Q: What does r²SCAN give for Ti2RhAl3 (space group P3m1)?
A: The energy of formation is -0.34 eV per atom.

Task: estimate the r2SCAN+rVV10 result for HgCd2Se3 (space group Cc).
Answer: energy of formation -0.56 eV per atom

Q: What does rMS-RPBEl give for Hf4PtSe5Te5 (space group P3m1) (remark: doubtful: it includes the strain energy of another functional's geometry)?
A: The energy of formation is -0.90 eV per atom.

Task: estimate the r2SCAN+U result for grattarolaite (Fe3O3(PO4)).
Answer: energy of formation -1.97 eV per atom

Q: What does r²SCAN give for Cs2NaNbOF5 (space group I4mm)?
A: The energy of formation is -3.06 eV per atom.

Q: What does r²SCAN give for a randomly mixed alloy of GaxV1−xN (x = 0.938) (space group P63mc)?
A: The energy of formation is -0.65 eV per atom.

Task: estimate the r²SCAN result for MnGa3 (space group Pm-3m).
Answer: energy of formation -0.04 eV per atom

Q: What does r2SCAN+rVV10 give for Ba2Hg3Sb2 (space group C2/m)?
A: The energy of formation is -0.75 eV per atom.